Calculated properties

According to r²SCAN+rVV10, LiOH·2H2O (space group Pm) has a total magnetic moment of 0.00 μB/formula unit. At the r2SCAN level, tetragonal silver fluoride (Ag₂F₃) (space group P4mm, #99) shows a magnetic moment of 0.00 μB/formula unit. At the rev-vdW-DF2 level, orthorhombic LuHS₂ (space group Cmc2₁, #36) shows a total magnetic moment per formula unit of 0.00 μ_B. According to r²SCAN+U+rVV10, trigonal nickel manganese oxide (NiMn₂O₆) (space group P3̄1m, #162) has a magnetic moment per formula unit of 6.00 μB. According to LDA, tetragonal FeIr₂Mg₃ intermetallic (space group P4/mmm, #123) (remark: not the ground state) has a magnetic moment of 2.73 μB per formula unit. At the r2SCAN level, CrVHfN3 (space group P3m1) (remark: another spin order may be lower) shows a total magnetic moment per formula unit of 3.09 μB. At the r2SCAN level, trigonal hafnium(IV) sulfide (HfS₂) (space group P3̄m1, #164) shows a total spin moment per formula unit of 0.00 μB. At the HSEsol level, rutile nickelous fluoride (remark: in its own antiferromagnetic order) shows a magnetic moment of 0.00 μB/formula unit.